Lu₅Y₃O₁₂ (lutetium yttrium oxide) in No. 24 by r2SCAN (remark: signs depend on the cell's orientation) => second harmonic generation (SHG) coefficient d14 0.15 pm/V
MnGeO in Pmn21 by r2SCAN => magnetic moment 1.32 Bohr magnetons per atom
Hf₃Al₃C₅(0001) contact on ZnSe(110) by r²SCAN+rVV10 with HSE06 band edges (remark: this method failed a lab check: a barrier's change between two metals on one substrate) => n-type Schottky barrier 0.949 eV, p-type Schottky barrier 1.39 eV
K₂AcLaSe₄ (potassium actinium lanthanum selenide) in No. 10 by PBEsol => shear sound speed (polycrystalline) 2.004 km/s, elastic Debye temperature θD 207.8 K
Y-Ag-Al compound YAg₇Al₅ in No. 44 by r2SCAN => C44 38.4 GPa, C55 32.6 GPa, C66 34.0 GPa
YNi₂(100)/Ni₂Si(100) junction by r²SCAN+rVV10 => interfacial work of separation 3.46 J m-2, shortest nearest-neighbor distance across the interface 2.28 angstrom, contact potential across the interface -1.88 eV
Tl₂VF₄ (thallium vanadium fluoride) in No. 139 by r²SCAN+U shifted to the HSE06 gap => calculated absorption onset relative to the band gap 0.49 eV, photon energy at which the direct absorption coefficient reaches 10 μm⁻¹ 5.06 eV, 589 nm absorption coefficient due to k-conserving transitions 1.0 per μm, ideal solar cell efficiency for a 0.5 μm thick absorber with direct absorption only 19.0 %
Ge7Si in Cm, +1.5% uniaxial strain along [100] by r2SCAN => cell parameter a 13.43 angstrom, cell parameter along the b axis 3.986 angstrom, lattice parameter c 6.884 angstrom, calculated density 4.918 g cm⁻³, nearest-neighbor distance averaged over all atoms 2.435 angstrom, d_min(Si–first shell) 2.414 angstrom
Lu₄MnS₇ (lutetium manganese sulfide) in No. 8 by r2SCAN => electron m* (∥ b) 0.30 mₑ, electron effective mass at 7° from the a axis 0.63 mₑ, me* at 7° from the ab-plane normal 2.3 mₑ
calcite (calcium carbonate), (101̄4) surface, top layer O, then CaCO by r2SCAN => occupied surface-state energy referenced to the valence band top 0.36 eV, lowest empty surface level below the bottom of the conduction band 0.13 eV, isotropic part of the surface stress tensor (positive for tension) 0.9 N/m
NiBi3Te in P21/m by r²SCAN+rVV10 => mean Bader basin volume V_Bader of Ni 13.7 Å^3, mean Bader basin volume V_Bader of Bi 29.1 Å^3, mean Bader basin volume V_Bader of Te 39.5 Å^3
RhIr₂B₂ (rhodium iridium boride) in No. 11 by r2SCAN => lightness in the CIE L*a*b* color space 76, CIE 1976 a* coordinate 2, b* value 1, C* (CIELAB color) 2